First-principles data

Compound  Symmetry  Case  Theory  Remark  Result
MoSc2MgO6  P1, triclinic  -  r²SCAN+U  -  average QTAIM charge of Mg 1.76 e; average QTAIM charge of Sc 2.10 e; average QTAIM charge of Mo 2.32 e; average QTAIM charge of O -1.38 e
NbCoSi  Pnma  electrons  r²SCAN + SOC  The undoped crystal's own electrons and holes change the coefficient by 10 μV/K or more up to 10²¹ per cm³ at 300 K, up to 10²¹ at 600 K and up to 10²¹ at 900 K, and the second set's often at heavier doping and lower temperature too. Those values, of which some even have their sign reversed, hang on the overlap, and on giving electrons and holes the same relaxation time  maximum PF/τ at 300 K 0.023 ×10¹⁰ W/(m K² s); maximum PF/τ at 600 K 0.49 ×10¹⁰ W/(m K² s); maximum PF/τ at 900 K 0.89 ×10¹⁰ W/(m K² s)
barium pentatitanate  P21/c, monoclinic  interstitial O  r²SCAN with HSE06 band edges  further charges may be stable  unpaired-electron count n_unp at a net charge of +4 0.00; unpaired-electron count n_unp at a net charge of +3 1; unpaired-electron count n_unp at a net charge of 0 0.00; unpaired-electron count n_unp at a net charge of -2 0.00
Y5PSe5  C2/m  -  r²SCAN+rVV10  -  formation energy -2.15 eV per atom
CuScS2  P2/m  -  DFT-r2SCAN  -  Fröhlich α (electrons) 0.700; binding energy of the electron polaron 28 meV; conduction-band polaron mass 0.56 m_e; αh 0.736; stabilisation energy of the hole polaron 29 meV; polaron-renormalised hole mass 0.61 m_e
SiNF  Pmn21, orthorhombic  -  DFT-HSE06  -  calculated bandgap 6.86 eV
AlMgY(11-21) surface  P-62m, hexagonal  MgAl termination above Y and, on the other side, 2 Al termination above 2 Y  DFT-r2SCAN  -  avg. surface energy γs 1.19 J/m2; directionally averaged mean tensile surface stress f 0.6 N/m
C3Ge2Si  P3m1, trigonal  -  DFT-PBEsol  without LO-TO splitting  highest-frequency Γ mode without LO–TO splitting 833 1/cm
TaNb2C2  C2/c, monoclinic  -  DFT-r2SCAN  -  formation energy -0.69 eV per atom
Ca2RhAg3  R-3m  -  DFT-r2SCAN  -  imaginary part of the interband dielectric function at 3 eV 5.9; imaginary part of the interband dielectric function at 5 eV 3.3
AlInAuCuTe4  I-4, tetragonal  +0.8% biaxial strain parallel to (110)  r²SCAN+rVV10+SOC  -  energy relative to the unstrained structure 1.103 meV/atom; mean in-plane normal stress in the tension-positive convention 0.743 GPa
NbV3O10  P-4m2  -  DFT-r2SCAN  -  powder d_eff 0.34 pm/V; d_max for E(2ω) ∥ E(ω) 0.47 pm/V; Miller's ratio 0.004 pm/V